Computed values

According to DFT-r2SCAN, NiSnS (space group P213) has a wavelength (dip in reflectance) of 570 nm and a reflectance (dip in reflectance) of 46 %.
At the DFT-r2SCAN level, Hf9InSn2 (space group P4/mmm) shows a wavelength (dip in reflectance) of 390 nm and a reflectance (dip in reflectance) of 48 %.
At the DFT-r2SCAN level, HfNbV4 (space group F-43m) shows a wavelength (dip in reflectance) of 740 nm and a reflectance (dip in reflectance) of 59 %.
According to DFT-r2SCAN, Mg2AgGa2 (space group C2/m) has a wavelength (dip in reflectance) of 740 nm and a reflectance (dip in reflectance) of 62 %.